r2SCAN+rVV10 gives C$_{11}$H$_{16}$N$_4$O$_5$ [P2$_1$] a unit cell volume of 628.6 Å³ and a number of atoms in the cell of 72.
r²SCAN predicts that Ti$_2$NbBi [P4/mmm] has a volume of the unit cell (4 atoms) of 75.76 Å³.
HSE06 predicts that Ca2SnN2 [C2/m] has a volume of the conventional unit cell of 331.9 Å³, a number of atoms in the cell of 20 and a volume per atom of 16.59 Å³.
r²SCAN predicts that mercury(I) nitrate [R3m] has a unit cell volume (hexagonal axes, 15 atoms) of 207.3 Å³.
PBEsol gives RuMo3 [P21/m] a cell volume of 120.2 Å³ and a number of formula units Z of 2.
SCAN+rVV10 predicts that RaSrO$_2$ [R$\bar{3}$m] has a unit cell volume (hexagonal axes, 12 atoms) of 238.5 Å³.
PET-OMat-S (machine-learned potential) predicts that alpha-NaMnO2 [C2/m] has a cell volume (Z = 2) of 90.67 Å³.
PET-OMat-S (machine-learned potential) gives Ga$_3$Al$_2$N$_5$ [I$\bar{4}$m2] a unit cell volume of 226.1 Å³ and a number of formula units Z of 2.
PBE predicts that zinc-blende Si$_{0.5}$Ge$_{0.5}$ has a unit cell volume (8 atoms) of 176.7 Å³.
r²SCAN predicts that ZnGaN2 [R-3m] has a volume of the conventional unit cell (hexagonal axes, 24 atoms) of 289.0 Å³.
rev-vdW-DF2 gives indium oxide chloride [Pmmn] a cell volume V (Z = 2) of 118.6 Å³.
PBE0-1/3 gives InSiO$_3$ [P$\bar{3}$1m] a conventional cell volume (Z = 2) of 133.5 Å³ and a volume per atom of 13.35 Å³.
r2SCAN+U predicts that K$_2$MnCrO$_4$ [Pc] has a unit cell volume of 260.6 Å³ and a number of formula units Z of 2.
PBEsol gives β-magnesium silver antimonide [P4/nmm] a conventional cell volume (6 atoms) of 130.2 Å³.
PBEsol gives Pt$_2$Ag$_2$AlAs [P4mm] a unit cell volume (Z = 1) of 101.1 Å³.
r²SCAN predicts that Y$_5$Sn$_3$ [P6$_3$/mcm] has a conventional cell volume of 458.2 Å³ and a number of atoms in the cell of 16.